First-principles data

VMo2NiP4 (P-3m1) by r2SCAN meta-GGA => magnetic moment 0.00 μB per atom
CdSe (Fm-3m) by B3LYP => magnetic moment 0.00 μB per atom
Ta3GaC (Cmcm) by r2SCAN meta-GGA => magnetic moment 0.00 μB per atom
Fe3Zn3As4 (Cm) by r²SCAN+rVV10 => magnetic moment 0.00 μB per atom